| Formula | Space group | Theory | Result |
|---|---|---|---|
| quartz-type GeO₂ | - | PBE | conventional cell volume (9 atoms) 129.3 Å³ |
| Tl₃FeCl₆ | Cmc2₁, #36 | r2SCAN+U+rVV10 | volume of the conventional unit cell (Z = 4) 1288 Å³ |
| TlHfO(AsO4) | Pna21 | r²SCAN | unit cell volume (64 atoms) 1057 Å³ |
| Cu₅AlO₄ | R-3m, #166 | r²SCAN | unit cell volume (hexagonal axes) 1357 Å³; number of formula units Z 12; volume per atom 11.31 Å³ |
| Hf₂ZrN₂ | P2/m, #10 | PBEsol | conventional cell volume 138.2 Å³; number of atoms in the cell 10; volume per atom 13.82 Å³ |
| NaTa4Ni20Cu4Te4 | I4/mmm | r2SCAN+rVV10 | unit-cell volume 922.0 Å³; number of atoms in the cell 66 |
| TiCrB | P-62m | r²SCAN | cell volume (9 atoms) 100.2 Å³ |
| KHS | R3m, #160 | r²SCAN | unit-cell volume (hexagonal axes) 208.1 Å³; number of formula units Z 3; volume per atom 23.12 Å³ |
| Y₂IrNiAl | Imm2, #44 | PBEsol | unit cell volume (Z = 2) 189.6 Å³; volume per atom 18.96 Å³ |
| SiSe₂ | Fd-3m, #227 | r²SCAN | unit cell volume 1167 Å³; number of formula units Z 8 |
| CoGa₆O | P-4, #81 | r²SCAN | volume of the unit cell 1008 Å³; number of formula units Z 8; volume per atom 15.75 Å³ |
| PrMnSi₂ | Cmcm, #63 | r²SCAN | volume of the conventional unit cell 302.2 Å³; number of atoms in the cell 16; volume per atom 18.89 Å³ |
| CaAlYZn | P4mm, #99 | PET-OMat-S (machine-learned potential) | unit cell volume 97.15 Å³; number of formula units Z 1 |
| Ir₄Ni₅Pt | Amm2, #38 | PET-OMat-S (machine-learned potential) | unit-cell volume 257.3 Å³; number of formula units Z 2 |
| Mg₅S₄Te | I-4m2, #119 | PBEsol | cell volume V 488.6 Å³; number of formula units Z 2 |
| Mn₃Cu₃O₈ | R-3m, #166 | PBE+U | volume of the conventional unit cell (hexagonal axes) 451.1 Å³; number of formula units Z 3 |
| Mg₃ScGaO₆ | R3m, #160 | PBE | unit cell volume (hexagonal axes, 33 atoms) 396.1 Å³; volume per atom 12.00 Å³ |
| cubic Laves phase LaRu₂ | - | rVV10 | cell volume 473.0 Å³; number of atoms in the cell 24 |
| Cu₃AlS₄ | I-42m, #121 | MS-B86bl | volume of the unit cell 291.1 Å³; number of formula units Z 2 |
| Ba₃CoO₆ | C2/m, #12 | optPBE-vdW | volume of the conventional unit cell (Z = 2) 323.9 Å³ |
| Mg₂YPO₆ | R3, #146 | r²SCAN | conventional cell volume (hexagonal axes, Z = 3) 306.6 Å³ |
| RbSc₂₂C₁₇ | P-1, #2 | r²SCAN | unit cell volume (Z = 1) 624.4 Å³; volume per atom 15.61 Å³ |
| hcp Ir | P63/mmc | SevenNet-l3i5 (machine-learned potential) | cell volume V (2 atoms) 29.10 Å³ |
| TlFe(SeO₄)₂ | P321, #150 | r²SCAN | cell volume (Z = 1) 189.2 Å³ |